Computed values

Crystal; Symmetry; Method; Cell volume (9 atoms) [Å³]
SrNb2O6; P-31m; r2SCAN; 129.8